Formula & Symmetry & Method & Result \\
\hline
BiTlF6 & R-3 & DFT (PBEsol) & unit cell volume (hexagonal axes) 464.8 Å³; number of atoms in the cell 24 \\
CdI2-type magnesium iodide & No. 164 & DFT-LDA & unit cell volume (3 atoms) 97.76 Å³; volume per atom 32.59 Å³ \\